Calculated properties

MACE-MPA-0 (machine-learned potential) predicts that Ni7Mn in #187 has a lowest zone-center optical phonon frequency (negative if imaginary) of 129.0 1/cm.

r²SCAN+U predicts that Ca3NiMnO6 in R-3c has a root mean square atomic displacement (O, ∥ c, 298 K) of 0.074 Å and a 298 K rms displacement ⟨u_⊥c²⟩^(1/2) of oxygen atoms of 0.079 Å.

r²SCAN+rVV10 predicts that α-GaGeTe has a root mean square atomic displacement (Ga, ∥ c, 298 K) of 0.121 Å, a 298 K rms displacement ⟨u_⊥c²⟩^(1/2) of gallium atoms of 0.116 Å, a root mean square atomic displacement (Ge, ∥ c, 298 K) of 0.116 Å, a 298 K rms displacement ⟨u_⊥c²⟩^(1/2) of germanium atoms of 0.108 Å, a root mean square atomic displacement (Te, ∥ c, 298 K) of 0.127 Å and a 298 K rms displacement ⟨u_⊥c²⟩^(1/2) of tellurium atoms of 0.109 Å.

r²SCAN+rVV10 gives Ac3NdK4S8 in #166 a per-atom electron population of the occupied S(3p) states of 4.9 and a S 3p-band center vs. VBM (occupied states) of -0.89 eV.

DFT-HSE06 gives interstitial H in Ga2S3 in Imm2 a (−1/+1) level relative to the valence band maximum of 1.95 eV and a (−1/+1) level's depth below the conduction band minimum of 0.64 eV.

DFT-r2SCAN gives stannite SnBeCu2S4 a root mean square atomic displacement (Cu, ∥ c, 298 K) of 0.117 Å, a 298 K rms displacement ⟨u_⊥c²⟩^(1/2) of copper atoms of 0.120 Å, a root mean square atomic displacement (Be, ∥ c, 298 K) of 0.100 Å, a 298 K rms displacement ⟨u_⊥c²⟩^(1/2) of beryllium atoms of 0.099 Å, a root mean square atomic displacement (Sn, ∥ c, 298 K) of 0.092 Å and a 298 K rms displacement ⟨u_⊥c²⟩^(1/2) of tin atoms of 0.087 Å.

DFT-PBEsol predicts that AuEuGe in #44 has a current-weighted MFP at room temperature of 8.1 nm and a spin polarisation of the current towards the majority spin of 2 %.

DFT-r2SCAN gives AuAg2Sc in #59 a volume-normalized absorption cross section of a small nanosphere in water (400–700 nm) of 21 μm²/μm³ and a volume-normalized absorption cross section of a small nanosphere in water (700–1350 nm) of 6.8 μm²/μm³.

DFT-r2SCAN predicts that Ba2SrCa in Pmmm has a volume-normalized absorption cross section of a small nanosphere in water (400–700 nm) of 57 μm²/μm³ and a volume-normalized absorption cross section of a small nanosphere in water (700–1350 nm) of 9.7 μm²/μm³.

DFT-r2SCAN gives Al4BaSb2O12 in #87 a Ba-site Vzz of 15.9 ×10²¹ V/m², a quadrupole asymmetry parameter for barium of 0.00, an absolute value of the nuclear quadrupole coupling constant of barium of 90.9 MHz, a highest nuclear quadrupole resonance frequency of barium of 45.5 MHz, an Al-site Vzz of 0.76 ×10²¹ V/m² and a quadrupole asymmetry parameter for aluminum of 0.22.

DFT-r2SCAN gives AlMn in #131 a volume per atom of 13.8 Å³ per atom.

DFT-r2SCAN gives MoSc in #129 (face: (1 1 0)) a (110) surface energy (lowest-energy termination) of 1.71 J m⁻².

DFT-r2SCAN gives TiCr4RbSe8 in #12 a per-atom electron population of the occupied Rb(4p) states of 6.0, an occupied Rb 4p band centre relative to EF of -12.23 eV, a per-atom electron population of the occupied Cr(3d) states of 4.7, an occupied Cr 3d band centre relative to EF of -2.90 eV, a per-atom electron population of the occupied Ti(3d) states of 2.7 and an occupied Ti 3d band centre relative to EF of -2.79 eV.

MN15 gives BaKSb in #194 a theoretical bandgap energy of 1.46 eV.

r²SCAN+rVV10 gives guanine (C5H5N5O) in #14 an electron effective mass mn* (density of states) of 3.0 mₑ, an effective conduction band density of states (300 K) of 1.3e+20 per cm³, an energy distance from the lowest conduction band to the next of 0.00 eV, a valence-band hole effective mass of 3.9 mₑ, a hole DOS effective mass of 5.2 mₑ and a NV (300 K) of 3e+20 per cm³.

DFT-r2SCAN gives K2CuSe2O8 in #2 a shortest Se–O bond length of 1.63 Å, a shortest Cu–O bond length of 1.94 Å and a shortest K–O bond length of 2.70 Å.

DFT-r2SCAN predicts that InAu12Cu3 in #123 has a C11 of 166 GPa, a C12 of 138 GPa, a C13 of 137 GPa, a C33 of 163 GPa, a C44 of 22.0 GPa and a C66 of 25.2 GPa.

r²SCAN+rVV10 shifted to the HSE06 gap gives C3H3F3LiNO3S in P21/c a direct absorption onset at α = 1 μm⁻¹ of 8.18 eV, a theoretical blueshift of the absorption onset from the bandgap of 0.04 eV, a direct absorption onset at α = 10 μm⁻¹ of 9.25 eV, an α at 589 nm (direct transitions only) of 0.00 per μm and a maximum theoretical PV efficiency for a 0.5-micrometer-thick absorber (direct absorption only) of 0.0 %.

SCAN+rVV10 gives Zn substituting for In in HfAu2In in Fm-3m (1 in 8) (remark: doubtful: it includes the strain energy of another functional's geometry) a substitution energy of -0.35 eV.

r²SCAN with HSE06 band edges predicts that a substitutional Ni impurity at the Ge site in CdGeAsP in #9 has an unpaired electron count at charge 0 of 2, an unpaired electron count at charge -1 of 3 and an unpaired electron count at charge -2 of 2.

HSE06 with spin–orbit coupling predicts that the GaAs/In0.0625Ga0.9375As0.8125P0.1875 heterojunction, (001) orientation, at the in-plane lattice constant of GaAs has a conduction band offset of the second layer with respect to the first layer of 0.023 eV, a valence band offset of the first layer with respect to the second layer of 0.066 eV, a theoretical bandgap of the first layer of 1.304 eV and a theoretical bandgap of the second layer of 1.393 eV.

DFT-r2SCAN gives Ti2ZnN3 in #160 a G-modulus of 107 GPa and a tensile modulus of 279 GPa.

DFT-r2SCAN gives Pd7ZnSb2As2 in I4/mmm a theoretical band-gap energy (incl. SOC) of 0.00 eV.

DFT-r2SCAN gives Nb3TaZr in #63 a ρ × λ (worst axis) of 9.45 ×10⁻¹⁶ Ω m².

DFT-r2SCAN gives ZrF4 in #14 a per-atom electron population of the occupied Zr(4d) states of 1.4, a Zr 4d-band center vs. VBM (occupied states) of -3.11 eV, a per-atom electron population of the occupied F(2p) states of 5.5 and a F 2p-band center vs. VBM (occupied states) of -1.74 eV.

DFT-r2SCAN gives Al2B2PAs3 in #8 an enthalpy of formation of -0.18 eV/atom.

r²SCAN+rVV10 predicts that Cd4KP3 in #166 has a magnetic moment of 0.00 μ_B/atom.

DD-RSH-CAM gives CsHF in #12 (3 GPa) a theoretical bandgap energy of 10.57 eV.

DFT-r2SCAN gives perovskite CoCaH3 a per-atom electron population of the occupied Co(3d) states of 8.0, a Co 3d-band center vs. VBM (occupied states) of -0.88 eV, a per-atom electron population of the occupied H(1s) states of 1.5 and a H 1s-band center vs. VBM (occupied states) of -4.83 eV.

r²SCAN+rVV10 predicts that cubic Co2MnGa (110) on a cubic GaAs (110) substrate (remark: this method failed a lab check: work of separation) has an ideal work of separation (W_sep) of 2.28 J m⁻².

rVV10 gives a two-dimensional crystal of Te2As2S (bilayer, 0° twist, Te atop S) an ionization potential of 5.07 eV.

DFT-HSE06 gives K2As2P in #69 a theoretical minimum vertical gap between the valence and conduction bands of 1.00 eV and a theoretical band-gap energy (incl. SOC) of 0.98 eV.